{"formula": "SSeSn4Te2", "sg": "Pm", "xc": "r²SCAN", "hole mass (harmonic mean over directions) [m_e]": 0.301}
{"formula": "Sr2Pb2Mg2P2BiSb", "sg": "Cm", "xc": "BLYP", "hole mass (harmonic mean over directions) [m_e]": 0.133}
{"formula": "BeS4Zn3", "sg": "P-43m", "xc": "WC", "hole mass (harmonic mean over directions) [m_e]": 0.447}
{"formula": "AlPSe3", "sg": "C2/m", "xc": "HSE06+D3(BJ)", "remark": "doubtful", "hole mass (harmonic mean over directions) [m_e]": 0.530}
{"formula": "Al2SrTe4", "sg": "P4/nbm", "xc": "PBEsol", "hole mass (harmonic mean over directions) [m_e]": 0.287, "shear modulus (Hill average) [GPa]": 17.00, "Young's modulus (Hill average) [GPa]": 42.36, "elastic constant C11 [GPa]": 41.07, "elastic constant C12 [GPa]": 18.83}
{"formula": "NaAgS", "sg": "Cmme", "xc": "TASK", "remark": "doubtful", "hole mass (harmonic mean over directions) [m_e]": 0.932}
{"formula": "As3Bi2P3S12", "sg": "Pm", "xc": "rVV10", "remark": "doubtful: two programs disagree under rVV10", "hole mass (harmonic mean over directions) [m_e]": 1.530}
{"formula": "Rb2SScSe3Y", "sg": "Pm", "xc": "r²SCAN", "hole mass (harmonic mean over directions) [m_e]": 0.483, "highest zone-centre vibration of the computed cell [cm⁻¹]": 265.5, "energy of mixing from Rb2YScSe4 and Rb2YScS4 in the P2/m structure [meV/atom]": 1.455}
{"formula": "BeMgSe4Zn2", "sg": "Ama2", "xc": "r²SCAN", "hole mass (harmonic mean over directions) [m_e]": 0.377, "energy relative to the I-42m order [meV/atom]": 11.21}
{"formula": "BaRb2Sn2Te4", "sg": "C2/m", "xc": "LDA", "remark": "doubtful", "hole mass (harmonic mean over directions) [m_e]": 0.630}
{"formula": "RbS2Sc", "sg": "P63/mmc", "case": "lattice fixed to that of CsScS2", "xc": "r²SCAN", "hole mass (harmonic mean over directions) [m_e]": 0.615}
{"formula": "AlAuCdTe3", "sg": "Cm", "xc": "HSE06", "remark": "doubtful", "hole mass (harmonic mean over directions) [m_e]": 0.185}